Calculated properties

Crystal	Symmetry	System	Functional	Remark	Result	lab value
TlGaF6	R-3, rhombohedral	-	r2SCAN meta-GGA	-	computed E_gap 3.62 eV	-
Cu2Eu3Se4	R-3m, rhombohedral	-	r2SCAN meta-GGA	-	ΔEf -1.57 eV atom⁻¹	-
PtRh2Mg3	Cmmm, orthorhombic	-	r2SCAN meta-GGA	metallic, and in good metals electrons carry most of the heat	Pugh's ratio B/G 2.06; longitudinal sound velocity 4.96 km/s; transverse sound velocity 2.69 km/s; vm 3.00 km/s; Debye temperature 363 K; minimal lattice thermal conductivity (k_min) 0.95 W/m·K	-
FeCu2Li3O6	C2/m, monoclinic	-	r²SCAN+U	-	energy above the hull (EAH) 18 meV atom⁻¹; ρ_calc 4.73 g/cm3	-
Sr2SnO4	Cmce	-	ensemble Monte Carlo (on r²SCAN's valleys corrected by HSE06)	with imaginary phonons left out	transient electron drift velocity averaged over the initial 50 nm at 100 kV/cm 0.59 10⁷ cm/s; electron vd (100 kV/cm) 0.61 10⁷ cm/s	-
CaAl2O7B2	R-3c, rhombohedral	point defect Al(Ca), Δμ at the growth limit of lowest defect ΔHf	r²SCAN with HSE06 band edges	-	formation energy with the Fermi level at midgap 2.32 eV	-
CoBPO6H2	P3_121, trigonal	-	r²SCAN+U	-	Bader partial charge averaged over Co sites 1.50 e; Bader partial charge averaged over H sites 0.62 e; Bader partial charge averaged over B sites 2.46 e; Bader partial charge averaged over P sites 3.89 e; Bader partial charge averaged over O sites -1.52 e	-
CdSiN2	Pna2_1, orthorhombic	-	Boltzmann equation in r²SCAN	-	relative coherence contribution to the lattice thermal conductivity at 300 K (r2SCAN) 1.03 %; κph anisotropy ratio (max/min, 300 K, r2SCAN-BTE) 1.19; lattice thermal conductivity along the least conductive direction at 300 K (BTE, r2SCAN) 23.93 W/m·K; mean relative phonon linewidth at 300 K (r2SCAN) 0.9 %; Tr(κL)/3 at 300 K from DFT (r2SCAN) and the Boltzmann transport equation 26.49 W/m·K	-
NbCu2AgSe4	P-42m, tetragonal	300 K	r²SCAN+rVV10	-	lattice contribution to the thermal conductivity parallel to a 4.5 W/m·K; lattice thermal conductivity κl in the b direction 4.5 W/m·K; lattice part of the thermal conductivity along c 3.1 W/m·K	-
tetragonal FeBiO3	-	+3% [100] uniaxial strain, lateral dimensions fixed	rev-vdW-DF2	-	magnetic moment per atom 0.00 Bohr magnetons per atom	FeBiO3 (perovskite): saturation moment per atom 0.01 μB (in a saturating field, 5 K, weak ferromagnetism of canted antiferromagnet, epitaxial film, SQUID magnetometry)
Mg2Zr3PdPt2Al	Amm2	-	r2SCAN meta-GGA	-	Al 3p electron count per atom (filled states) 2.5; EF-referenced center of mass of the occupied Al 3p partial DOS -3.03 eV	-
MgZn2-type Os2Dy	-	-	r2SCAN meta-GGA	-	electronic density of states at the Fermi level N(EF) 1.00 per eV per atom	-